DFT results

Task: estimate the DFT-r2SCAN result for a palladium substitutional on gold (next to 10 Au and 2 Cr) in CrAu8 (I4/mmm) (1 in 24).
Answer: ΔE_sub -0.37 eV

Task: estimate the r2SCAN+rVV10 result for La6Sb3AsP2 (C2/m).
Answer: solar absorptance of an opaque sample 64 %, daylight transmission at 10 nm thickness 47 %, energy width ΔE of the hyperbolic window 0.00 eV and average interband contribution to Im(ε) in the 800–2500 nm range 11

Q: What does DFT-r2SCAN give for Rb2Th(BO3)2 (R-3m)?
A: The E above hull is 22 meV/atom, the atomisation energy per atom is 6.25 eV per atom, the crystallographic density Dx is 5.02 g/cm³ and the SOC-corrected formation energy is -2.897 eV per atom.

Task: estimate the r2SCAN+rVV10 result for CaAgBi (P6_3/mmc).
Answer: bulk modulus (K) 41 GPa

Task: estimate the DFT-r2SCAN result for Sc6FeTe2 (P-62m).
Answer: elastic tensor component C11 124 GPa, elastic tensor component C12 56.2 GPa, elastic tensor component C13 43.9 GPa, elastic tensor component C33 103 GPa and elastic tensor component C44 57.6 GPa

Q: What does r2SCAN+rVV10 give for melt-quenched amorphous Si42N35H23 (2.465 g/cm3) (remark: a learned potential made the glass)?
A: The harmonic specific heat at 500 K is 1.07 kJ/(kg K) and the harmonic specific heat at 600 K is 1.15 kJ/(kg K).

Q: What does r2SCAN+rVV10 give for LiCmPo2 (R-3m)?
A: The closest Li–Po contact distance is 3.11 Å and the nearest-neighbour distance d(Cm–Po) is 3.21 Å.

Q: What does revPBE+D3 give for η-Ti4Ni2O?
A: The local spin moment on Ti is 0.12 Bohr magnetons.

Q: What does rVV10 give for ZrTiTe4 (C2/m) (+1.2% uniaxial strain along [100]) (remark: without LO-TO splitting)?
A: The highest optical phonon frequency at Γ is 227 cm^-1.

Task: estimate the DFT-HSE06 result for Tl2HgAuCl6 (C2/m).
Answer: calculated energy band gap 1.52 eV

Q: What does DFT-r2SCAN give for Ca6Tl5Sn (Cmmm)?
A: The ωp is 5.26 eV, the root mean square (RMS) electron velocity on the Fermi surface is 8.20 ×10⁵ m/s, the interconnect figure of merit ρλ is 15.3 ×10⁻¹⁶ Ω m², the lowest plasma frequency ωp is 4.33 eV, the plasma frequency along the direction where it is highest is 5.72 eV and the resistivity–mean free path product along the best axis is 13.0 ×10⁻¹⁶ Ω m².

Q: What does isotropic Eliashberg theory in r2SCAN give for RbAg2In9 (I4_1/amd)?
A: The superconducting transition temperature from isotropic Eliashberg theory is 4.3 K.

Q: What does r2SCAN with HSE06 band edges give for a HfC/GaSb (110) Schottky junction (remark: this method failed a lab check: a barrier's change between two contacts on one III–V crystal; this method failed a lab check: a barrier's change between two nitrides or other such compounds on Si or Ge)?
A: The Schottky barrier height for electrons is 0.663 eV and the Schottky barrier height for holes is -0.125 eV.

Task: estimate the r2SCAN+rVV10 result for Ir4Si5 (P-4c2).
Answer: net magnetic moment μ 0.00 Bohr magnetons per atom

Task: estimate the DFT-r2SCAN result for CsBa2NpO5 (Immm).
Answer: b-axis hole mass mh,b 16 m₀

Task: estimate the DFT-PBEsol result for an antimony substitutional on silicon (6-fold site) in TaMoSi (P-62m) (1 in 9).
Answer: ΔE_sub 3.21 eV

Q: What does r2SCAN+U give for Fe2(SeO3)3 (P63/m)?
A: The highest spin moment in any atom-centred sphere is 3.95 Bohr magnetons, the mean spin-splitting energy over the uppermost 1 eV of the occupied bands is 0.020 eV, the avg. spin splitting (CBM to CBM + 1 eV) is 0.008 eV and the energy of the lowest competing magnetic order relative to the lowest altermagnetic order is 0.3 meV per magnetic atom.

Q: What does DFT-r2SCAN give for Ti3V2Zn (P4/mmm)?
A: The absolute value of the nuclear quadrupole coupling constant of zinc is 3.88 MHz and the Zn NQR frequency ν_NQR (highest line) is 1.16 MHz.

Task: estimate the DFT-r2SCAN result for stannite Cu2CdSnTe4 (+1.6% uniaxial strain along [001]).
Answer: total energy per atom referenced to zero strain 0.866 meV/atom and applied uniaxial stress (σ > 0 for tension) 0.591 GPa

Task: estimate the DFT-HSE06 result for Ca2MgSnN (P4/mmm) (remark: doubtful).
Answer: electronic DOS in a window of about ±0.2 eV centered on the Fermi energy 0.269 states/eV per atom

Q: What does HSE06 with spin–orbit coupling give for p-type carriers in lonsdaleite Si?
A: The absolute Seebeck coefficient S(T = 900 K) at doping level N = 1e+18 cm⁻³ is 494 μV/K, the absolute Seebeck coefficient S(T = 900 K) at doping level N = 1e+19 cm⁻³ is 386 μV/K, the absolute Seebeck coefficient S(T = 900 K) at doping level N = 1e+20 cm⁻³ is 199 μV/K and the absolute Seebeck coefficient S(T = 900 K) at doping level N = 1e+21 cm⁻³ is 74 μV/K.

Q: What does DFT-HSE06 give for Ra2SnO4 (I4/mmm)?
A: The calculated energy band gap is 3.81 eV.

Task: estimate the r2SCAN+U result for Na2UF6 (P-3).
Answer: elastic tensor component C15 -1.8 GPa

Task: estimate the DFT-HSE06 result for Ni8RuS8 (Fm-3m).
Answer: magnitude of the largest Ni magnetic moment within atomic spheres 1.18 Bohr magnetons, magnitude of the largest S magnetic moment within atomic spheres 0.21 Bohr magnetons and magnitude of the largest Ru magnetic moment within atomic spheres 0.12 Bohr magnetons